First-principles data

crystal, symmetry, system, theory, remark, result
Ni₄Au, "R3̄m, No. 166", external pressure of 6 GPa, HSEsol, doubtful: the cell isn't fully relaxed, calculated band gap 0.00 eV
Ag₃AuS₂, "R32, No. 155", -, DFT-r2SCAN, -, highest polar longitudinal frequency 353 cm-1
Fddd TiSi2(001) on I-42d ZnSiAs2(110), -, -, r2SCAN+rVV10 with HSE06 band edges, this method failed a lab check: a barrier's change between two metals on one substrate, electron barrier 1.01 eV; hole barrier 0.68 eV
Ti4PdAu, P4/mmm, -, DFT-r2SCAN, "metallic, and in good metals electrons carry most of the heat", bulk over shear modulus 2.72; longitudinal sound speed 5.15 km/s; transverse sound speed 2.56 km/s; mean sound speed 2.87 km/s; Debye temperature 336 K; minimum lattice thermal conductivity 0.88 W/(m K)
Pt4PdAu, P2/m, -, DFT-r2SCAN, -, density of states within about 0.4 eV of the Fermi level 1.275 states/eV per atom; highest zone-centre vibration of the computed cell 198.7 cm⁻¹; energy of mixing from Pt2Pd and Pt2Au in the I4/mmm structure -8.207 meV/atom
Tl₂Sc₂SnSe₆, "C2/m, No. 12", -, r2SCAN+rVV10, -, electron effective mass 0.63 m_e
orthorhombic RuSb₂(110) grown on cubic AlSb(110), -, -, r2SCAN+rVV10, -, work of separation 0.792 J/m²; shortest distance across 2.72 Å; interface dipole -0.256 eV
La5Ir2Ge5, C2/m, -, DFT-r2SCAN, -, "electrons per atom (filled shells, Ge 4s) 1.4; band centre from the Fermi level (filled shells, Ge 4s) -8.29 eV; electrons per atom (filled shells, Ge 4p) 2.9; band centre from the Fermi level (filled shells, Ge 4p) -2.16 eV"